DFT results

With r²SCAN, we obtain for EuPdTeO6 [P312] a site moments (Eu) of 6.29 μB and a site moments (Pd) of 0.35 μB.